Calculated properties

CuO12Ru2Sr6 [C2/m] by r²SCAN -> Sr root mean square displacement (1D RMSD) at 298 K 0.084 Å, Cu root mean square displacement (1D RMSD) at 298 K 0.068 Å, Ru root mean square displacement (1D RMSD) at 298 K 0.060 Å, O root mean square displacement (1D RMSD) at 298 K 0.100 Å
As3GaIn2 [I-4m2] by r2SCAN+rVV10 -> In root mean square displacement (1D RMSD) at 298 K 0.107 Å, Ga root mean square displacement (1D RMSD) at 298 K 0.100 Å, As root mean square displacement (1D RMSD) at 298 K 0.096 Å
H3NaNi [Pm-3m] by r²SCAN -> Na root mean square displacement (1D RMSD) at 298 K 0.096 Å, Ni root mean square displacement (1D RMSD) at 298 K 0.068 Å, H root mean square displacement (1D RMSD) at 298 K 0.142 Å
Ba3MgO9Pt2 [P63/mmc] by r²SCAN -> Ba root mean square displacement (1D RMSD) at 298 K 0.088 Å, Mg root mean square displacement (1D RMSD) at 298 K 0.075 Å, Pt root mean square displacement (1D RMSD) at 298 K 0.063 Å, O root mean square displacement (1D RMSD) at 298 K 0.095 Å
CuC2O2N2H10Cl2 [P-1] by r2SCAN+rVV10 -> N root mean square displacement (1D RMSD) at 298 K 0.137 Å, H root mean square displacement (1D RMSD) at 298 K 0.227 Å, Cu root mean square displacement (1D RMSD) at 298 K 0.135 Å, C root mean square displacement (1D RMSD) at 298 K 0.154 Å, O root mean square displacement (1D RMSD) at 298 K 0.148 Å, Cl root mean square displacement (1D RMSD) at 298 K 0.141 Å
CaAlSiH [P3m1] by r²SCAN -> Ca root mean square displacement (1D RMSD) at 298 K 0.106 Å, Al root mean square displacement (1D RMSD) at 298 K 0.089 Å, Si root mean square displacement (1D RMSD) at 298 K 0.094 Å, H root mean square displacement (1D RMSD) at 298 K 0.156 Å
AgNd3S7Si [P63] by r²SCAN -> Ag root mean square displacement (1D RMSD) at 298 K 0.106 Å, Nd root mean square displacement (1D RMSD) at 298 K 0.085 Å, Si root mean square displacement (1D RMSD) at 298 K 0.081 Å, S root mean square displacement (1D RMSD) at 298 K 0.089 Å
CoK2O2 [P21/c] by r2SCAN+U -> K root mean square displacement (1D RMSD) at 298 K 0.138 Å, Co root mean square displacement (1D RMSD) at 298 K 0.116 Å, O root mean square displacement (1D RMSD) at 298 K 0.137 Å
H4Na2O4Zn [P21/c] by r²SCAN -> Na root mean square displacement (1D RMSD) at 298 K 0.129 Å, Zn root mean square displacement (1D RMSD) at 298 K 0.114 Å, O root mean square displacement (1D RMSD) at 298 K 0.128 Å, H root mean square displacement (1D RMSD) at 298 K 0.181 Å
Gd7LuO12 [I212121] by r²SCAN -> Gd root mean square displacement (1D RMSD) at 298 K 0.065 Å, Lu root mean square displacement (1D RMSD) at 298 K 0.063 Å, O root mean square displacement (1D RMSD) at 298 K 0.078 Å
As2BaCu2O8 [P21/c] by r²SCAN -> Ba root mean square displacement (1D RMSD) at 298 K 0.109 Å, Cu root mean square displacement (1D RMSD) at 298 K 0.101 Å, As root mean square displacement (1D RMSD) at 298 K 0.078 Å, O root mean square displacement (1D RMSD) at 298 K 0.109 Å
FeO6PdSb [P-31c] by r2SCAN+U -> Fe root mean square displacement (1D RMSD) at 298 K 0.065 Å, Pd root mean square displacement (1D RMSD) at 298 K 0.049 Å, Sb root mean square displacement (1D RMSD) at 298 K 0.053 Å, O root mean square displacement (1D RMSD) at 298 K 0.069 Å